Sc4Pt5Cu in P4/mmm, No. 123 was studied in r2SCAN meta-GGA, where its elastic constant (C11) equals 209 GPa, its elastic constant (C12) equals 156 GPa, its elastic constant (C13) equals 110 GPa, its elastic constant (C33) equals 268 GPa, its elastic constant (C44) equals 58.8 GPa and its elastic constant (C66) equals 79.4 GPa.
Within r2SCAN meta-GGA, HoMoB4 in Pbam (at 300 K) is found to have a frequency below which heat is carried (50%) of 73 cm-1 and a frequency below which heat is carried (90%) of 137 cm-1.
Fe on Sc's site in KScO2 in R-3m was studied in r2SCAN with HSE06 band edges, where its emission width at 300 K (hole capture at charge -1) equals 0.64 eV.
Within r2SCAN meta-GGA, Co5PdCu2O2 in I4/mmm, No. 139 (remark: doubtful: the cell and its end members may not have kept one structure) is found to have an energy of mixing from Pd3CuO and Co3CuO in the Pm-3m structure of -48.54 meV/atom.
Within r2SCAN meta-GGA, YNi4Sn6 in I-42m, No. 121 is found to have a calculated band gap of 0.00 eV.
C12H18N2O2 in P21/c, No. 14 was studied in r2SCAN+rVV10, where its quadrupole coupling size (N) equals 4.02 MHz and its highest NQR line (N) equals 3.08 MHz.
Ni6GeSb in Fm-3m was studied in r2SCAN meta-GGA, where its net moment equals 0.00 μB/atom.
Sr2RhGa in R3m, No. 160 was studied in r2SCAN+rVV10, where its bulk modulus equals 30 GPa.
PbZrO4 in I41/a, No. 88 was studied in r2SCAN meta-GGA, where its elastic constant (C16) equals 7.9 GPa.
A two-dimensional crystal of ZrSnS4 was studied in HSE06 hybrid DFT, where its ionization energy equals 7.29 eV.
CaY5 in Amm2, No. 38 was studied in r2SCAN meta-GGA, where its shear modulus equals 24.6 GPa, its Young's modulus equals 60.3 GPa, its Poisson ratio equals 0.22, its density equals 3.89 g/cm³, its hydrostatic bulk modulus equals 36.3 GPa and its universal anisotropy index equals 0.06.
Within r2SCAN meta-GGA, La2Ir7Al12 in P-6, No. 174 is found to have a reflectance (450 nm) of 45 %, a reflectance (550 nm) of 47 %, a reflectance (633 nm) of 50 % and a reflectance (650 nm) of 51 %.
Within r2SCAN+rVV10, Y2PdTe3 in Pnma, No. 62 is found to have an energy of formation of -1.39 eV/atom.
Within HSE06 hybrid DFT, Sn2AsSe in R-3m, No. 166 is found to have an energy of formation of -0.16 eV/atom.
Within PET-OMat-S (machine-learned potential), Hf3FeAl4 in P4/mmm is found to have a lowest optical phonon at the zone centre (negative if imaginary) of 65.75 cm⁻¹.
Rb2HgSe2 in Ibam, No. 72 was studied in r2SCAN+rVV10, where its electron density of states mass equals 0.28 m_e, its effective density of conduction states at 300 K equals 3.7e+18 per cm³, its distance to the next conduction band equals 0.83 eV, its hole mass equals 2.3 m_e, its hole density of states mass equals 3.5 m_e and its effective density of valence states at 300 K equals 1.7e+20 per cm³.
FrAlF4·2H2O in C2/c was studied in HSE06 hybrid DFT, where its calculated band gap equals 8.26 eV.
Ca2Mn12P7 in P-6, No. 174 was studied in r2SCAN meta-GGA, where its net moment equals 0.10 μB/atom.
NiGeO3 in R-3, No. 148 was studied in r2SCAN+U, where its energy of formation equals -1.66 eV/atom.
Within r2SCAN meta-GGA, LaCuAuSn2 in P4/nmm, No. 129 is found to have a permittivity at 633 nm (ε1) of -3.1 and a permittivity at 633 nm (ε2) of 22.
YMgPd2 in Fm-3m, No. 225 was studied in r2SCAN meta-GGA, where its absorption of a small sphere in water (400 to 700 nm) equals 39 μm²/μm³ and its absorption of a small sphere in water (700 to 1350 nm) equals 2.3 μm²/μm³.
Within LDA (VWN), Pd2PtNi3 in R-3m, No. 166 is found to have a density of states within about 0.4 eV of the Fermi level of 1.621 states/eV per atom, a spin polarisation near the Fermi level of -50.17 % and a largest spin moment on one atom of 0.779 μB.
Within r2SCAN+U, 4H-BaMnO2 is found to have an energy above hull of 8 meV/atom and a density of 5.43 g/cm³.
Within r2SCAN+rVV10, Rb2Sc2ZrS6 in C2/m is found to have a mean Bader basin volume (Rb) of 27.3 Å³, a mean Bader basin volume (Sc) of 10.1 Å³, a mean Bader basin volume (Zr) of 12.4 Å³ and a mean Bader basin volume (S) of 30.9 Å³.